hexagonal Al6 Tb1 Th2 in No. 191; r2SCAN meta-GGA; volume of the conventional unit cell (Z = 2) 404.5 Å³
tetragonal Ca3 N6 W2 in No. 139; HSE06 hybrid DFT; volume of the unit cell 296.0 Å³; number of formula units Z 2; volume per atom 13.45 Å³
monoclinic Co1 Ge1 Hf2 in No. 11; SevenNet-0 (machine-learned potential) (remark: doubtful: it relaxed to a cell whose proportions differ from the given one's by over 8%); cell volume V 139.7 Å³; number of atoms in the cell 8
tetragonal Mg2 Sb4 Si1 Sn1 in No. 82; SevenNet-0 (machine-learned potential); unit cell volume 537.9 Å³; number of formula units Z 2; volume per atom 33.62 Å³